VCrNbC3 (C2) by HSE12s (remark: doubtful) → cell volume V 116.6 Å³, number of atoms in the cell 12, volume per atom 9.718 Å³
rhombohedral Hg₃Cd₄S₂Se₅ (R3m) by GGA-PBEsol → cell volume V (hexagonal axes, 42 atoms) 920.9 Å³, volume per atom 21.93 Å³
rhombohedral SnCN₂ (R3̄m) by GGA-PBEsol → cell volume V (hexagonal axes, Z = 3) 190.6 Å³, volume per atom 15.88 Å³
YCd3 (Fm-3m) by SevenNet-0 (machine-learned potential) → cell volume V 373.4 Å³, number of atoms in the cell 16, volume per atom 23.34 Å³
orthorhombic WHfTiC₃ (Imm2) by HSE → cell volume V 129.2 Å³, number of atoms in the cell 12
hexagonal NiFeSi (P6₃/mmc) by GGA-PBEsol → cell volume V 64.10 Å³, number of formula units Z 2
Sn3HgS4 (Cmmm) by r²SCAN → cell volume V 376.3 Å³, number of atoms in the cell 16
A15 V3Pt (Pm-3n) by HSE → cell volume V 108.1 Å³, number of formula units Z 2
Ba3MgO4 (P4/nmm) by r²SCAN → cell volume V 1486 Å³, number of formula units Z 10
orthorhombic ordered AlTa₀.₅Nb₀.₅S₄ (Immm) by DFT-LDA → cell volume V 453.4 Å³, number of atoms in the cell 24, volume per atom 18.89 Å³
monoclinic GaHgAsTe (Cm) by GGA-PBEsol (remark: doubtful: it relaxed to a cell whose proportions differ from the given one's by over 8%) → cell volume V 224.7 Å³, number of atoms in the cell 8, volume per atom 28.09 Å³
trigonal ZrBaN₂O₈ (P3̄m1) by SevenNet-l3i5 (machine-learned potential) → cell volume V 164.0 Å³, number of formula units Z 1
hexagonal Fe₅Sc (P6/mmm) by MACE-MPA-0 (machine-learned potential) → cell volume V 81.55 Å³, number of atoms in the cell 6
tetragonal W₅Ta₄Hf (P4/mmm) by PET-OMAD-S (machine-learned potential) → cell volume V 168.0 Å³, number of atoms in the cell 10
tetragonal BiCu₂Au₂Sb (I4mm) by GGA-PBEsol → cell volume V (Z = 2) 226.6 Å³
Cs2K2ZnP2 (R-3m) by GGA-PBEsol → cell volume V (hexagonal axes) 780.4 Å³, number of formula units Z 3
orthorhombic VAg₂BaS₄ (I222) by GGA-PBEsol → cell volume V 357.7 Å³, number of formula units Z 2
orthorhombic BeSiO₃ (Cmce) by r²SCAN → cell volume V (40 atoms) 419.2 Å³, volume per atom 10.48 Å³
LaLi2InO4 (P-3m1) by GGA-PBEsol → cell volume V 124.9 Å³, number of formula units Z 1, volume per atom 15.62 Å³
tetragonal NiPdFe (I4mm) by MACE-MPA-0 (machine-learned potential) → cell volume V (6 atoms) 77.74 Å³, volume per atom 12.96 Å³
tetragonal ScCaP (I4/mmm) by r²SCAN → cell volume V (12 atoms) 268.3 Å³
hexagonal USiB (P6₃/mmc) by r²SCAN → cell volume V (Z = 2) 91.68 Å³
rhombohedral Sc₃MgNOF₁₂ (R3m) by r2SCAN+rVV10 → cell volume V (hexagonal axes, 54 atoms) 909.4 Å³, volume per atom 16.84 Å³
tetragonal ZnAg₂Mg₃ (P4/mmm) by r²SCAN → cell volume V 106.7 Å³, number of formula units Z 1